r2SCAN gives amorphous Co50Fe32B18 (remark: a learned potential made the glass) a density of 7.985 g/cm^3, an average coordination number of 12.3, a mean bond length ⟨d⟩ of 2.444 angstrom and a ΔEf of 0.0213 eV/atom.

r²SCAN with spin–orbit coupling gives Ag3PSe4 in Pmn21 (remark: The undoped crystal's own electrons and holes change the coefficient by 10 μV/K or more up to 10¹⁹ per cm³ at 900 K, and the second set's often at heavier doping and lower temperature too. Those values hang on the gap, and on giving electrons and holes the same relaxation time. r2SCAN usually makes a gap too narrow. HSE06 gives these bands a gap of 1.40 eV) a Seebeck coefficient Sa of the undoped material at 600 K of -367 uV/K, a Seebeck coefficient Sa of the undoped material at 900 K of -265 uV/K, an intrinsic b-axis thermopower at 600 K of -673 uV/K, an intrinsic b-axis thermopower at 900 K of -462 uV/K, an intrinsic Seebeck coefficient along the c axis at 600 K of -495 uV/K and an intrinsic Seebeck coefficient along the c axis at 900 K of -328 uV/K.

r²SCAN with HSE06 band edges predicts that an yttrium interstitial (Y_{i}) in YScO3 in Ibca, no. 73 has a trap level Et − Ev (+/2+) of 4.43 eV, a trap depth Ec − Et (+/2+) of 1.18 eV, a trap level Et − Ev (0/+) of 4.79 eV and a trap depth Ec − Et (0/+) of 0.82 eV.

r2SCAN gives Gd2Au2Sn in P4/mbm, no. 127 an enthalpy of formation of -0.86 eV/atom.